Simulation summary

rock-salt tantalum carbide / r²SCAN / magnetic moment per formula unit: 0.00 μB